Calculated properties

r2SCAN+rVV10 run on Nb3S2 in I4/mmm finished: enthalpy of formation = -0.89 eV/atom
r2SCAN+rVV10 run on F-43m ZnTe(110) on R-3 CaSnO3(01-12) finished: ideal work of separation (W_sep) = 0.55 J/m^2, d_min (film–substrate) = 1.98 angstrom, interfacial dipole = 1.18 eV
r2SCAN+rVV10 run on Pt3Rb2Te4 in Fmmm finished: E_hull = 32 meV/atom, energy of cohesion = 4.00 eV/atom, density ρ = 7.55 g/cm^3, DFT+SOC formation energy = -0.628 eV/atom
r2SCAN+rVV10 run on trigonal MgAl2C2(0001)/cubic barium stannate (100) stack finished: ideal work of separation (W_sep) = 2.30 J/m^2, d_min (film–substrate) = 1.85 angstrom, interfacial dipole = 0.261 eV
r2SCAN run on Nb5Si3 in P63/mcm finished: niobium 4d occupation number per atom = 4.3, E_F-referenced center of mass of the occupied Nb 4d partial DOS = -2.42 eV, silicon 3p occupation number per atom = 2.8, E_F-referenced center of mass of the occupied Si 3p partial DOS = -3.53 eV
r2SCAN with HSE06 band edges run on Pd3Y/amorphous hafnium oxide gate stack (remark: a learned potential made the glass; doubtful) finished: hole Schottky barrier = 3.994 eV
r2SCAN run on HfAgCsS3 in P21/m finished: electronic band gap at the r2SCAN level without SOC = 1.25 eV
r2SCAN run on FeTaHf in I4mm finished: elastic modulus c11 = 296 GPa, elastic modulus c12 = 86.4 GPa, elastic modulus c13 = 110 GPa, elastic modulus c33 = 242 GPa, elastic modulus c44 = 76.5 GPa, elastic modulus c66 = 51.1 GPa
r2SCAN run on NiP4 in P21/c finished: reflectance at 450 nm = 42 %, reflectance at 550 nm = 36 %, reflectance at 633 nm = 35 %, reflectance at 650 nm = 35 %
r2SCAN+rVV10 run on InZrTe2 in R3m finished: In 5s PDOS at E_F (states/eV/In atom) = 0.066, In 5p PDOS at E_F (states/eV/In atom) = 0.69, Zr 4d PDOS at E_F (states/eV/Zr atom) = 1.25, Te 5s PDOS at E_F (states/eV/Te atom) = 0.019, Te 5p PDOS at E_F (states/eV/Te atom) = 0.11
r2SCAN + SOC run on rock-salt YN, holes (remark: The undoped crystal's own electrons and holes change the coefficient by 10 μV/K or more up to 10¹⁸ per cm³ at 600 K and up to 10¹⁹ at 900 K, and the second set's often at heavier doping and lower temperature too. Those values, of which some even have their sign reversed, hang on the gap, and on giving electrons and holes the same relaxation time. r2SCAN usually makes a gap too narrow. HSE06 gives these bands a gap of 1.07 eV) finished: S at carrier concentration 1e+18 cm⁻³ and T = 900 K = -99 μV/K, S at carrier concentration 1e+19 cm⁻³ and T = 900 K = 319 μV/K, S at carrier concentration 1e+20 cm⁻³ and T = 900 K = 301 μV/K, S at carrier concentration 1e+21 cm⁻³ and T = 900 K = 150 μV/K
r2SCAN run on Ir2Y2Ca in P4/mbm finished: N(E_F) = 0.50 per eV per atom